DFT results

[r2SCAN+U] monoclinic lithium manganese sulfate: phonon free energy F_ph(50 K) = 91 meV per atom, phonon free energy F_ph(100 K) = 90 meV per atom, phonon free energy F_ph(200 K) = 82 meV per atom, phonon free energy F_ph(298 K) = 67 meV per atom, phonon free energy F_ph(600 K) = -9 meV per atom, phonon free energy F_ph(1000 K) = -160 meV per atom
[DFT-r2SCAN] orthorhombic Sr-Sn compound SrSn4 (#63): phonon free energy F_ph(50 K) = 13 meV per atom, phonon free energy F_ph(100 K) = 4 meV per atom, phonon free energy F_ph(200 K) = -30 meV per atom, phonon free energy F_ph(298 K) = -77 meV per atom, phonon free energy F_ph(600 K) = -264 meV per atom, phonon free energy F_ph(1000 K) = -572 meV per atom
[r2SCAN+U] monoclinic calcium manganese titanium oxide (Ca2MnTiO6) (#14): phonon free energy F_ph(50 K) = 67 meV per atom, phonon free energy F_ph(100 K) = 67 meV per atom, phonon free energy F_ph(200 K) = 59 meV per atom, phonon free energy F_ph(298 K) = 45 meV per atom, phonon free energy F_ph(600 K) = -35 meV per atom, phonon free energy F_ph(1000 K) = -196 meV per atom
[r2SCAN+U] Na2NiV2O4F6·2H2O (P21/c): phonon free energy F_ph(50 K) = 112 meV per atom, phonon free energy F_ph(100 K) = 110 meV per atom, phonon free energy F_ph(200 K) = 101 meV per atom, phonon free energy F_ph(298 K) = 86 meV per atom, phonon free energy F_ph(600 K) = 4 meV per atom, phonon free energy F_ph(1000 K) = -154 meV per atom
[DFT-r2SCAN] trigonal rubidium niobium fluoride (Rb2NbF6) (#164): phonon free energy F_ph(50 K) = 38 meV per atom, phonon free energy F_ph(100 K) = 34 meV per atom, phonon free energy F_ph(200 K) = 14 meV per atom, phonon free energy F_ph(298 K) = -16 meV per atom, phonon free energy F_ph(600 K) = -149 meV per atom, phonon free energy F_ph(1000 K) = -383 meV per atom
[DFT-r2SCAN] YMnAlS4 (Imma): phonon free energy F_ph(50 K) = 40 meV per atom, phonon free energy F_ph(100 K) = 37 meV per atom, phonon free energy F_ph(200 K) = 22 meV per atom, phonon free energy F_ph(298 K) = -3 meV per atom, phonon free energy F_ph(600 K) = -121 meV per atom, phonon free energy F_ph(1000 K) = -336 meV per atom
[DFT-r2SCAN] monoclinic Al2ZnSiO6 (#15): phonon free energy F_ph(50 K) = 89 meV per atom, phonon free energy F_ph(100 K) = 88 meV per atom, phonon free energy F_ph(200 K) = 80 meV per atom, phonon free energy F_ph(298 K) = 66 meV per atom, phonon free energy F_ph(600 K) = -8 meV per atom, phonon free energy F_ph(1000 K) = -157 meV per atom
[DFT-r2SCAN] monoclinic beta-molybdic oxide: phonon free energy F_ph(50 K) = 76 meV per atom, phonon free energy F_ph(100 K) = 74 meV per atom, phonon free energy F_ph(200 K) = 65 meV per atom, phonon free energy F_ph(298 K) = 50 meV per atom, phonon free energy F_ph(600 K) = -33 meV per atom, phonon free energy F_ph(1000 K) = -197 meV per atom